When ScKCs2Br6 [I4/m, no. 87] is calculated with r2SCAN+rVV10, the conventional cell volume is 732.0 Å³ and the number of atoms in the cell is 20. When VTaO5 [P2_1/m, no. 11] is calculated with PET-OMat-S (machine-learned potential), the conventional cell volume (14 atoms) is 186.6 Å³. We ran PET-OMAD-S (machine-learned potential) on SnSi5C6 [Cm, no. 8] and found that its conventional cell volume is 268.8 Å³ and its number of formula units Z is 2. When MoNbN2 [P-3m1, no. 164] is calculated with PET-OMat-S (machine-learned potential), the conventional cell volume (Z = 1) is 42.26 Å³.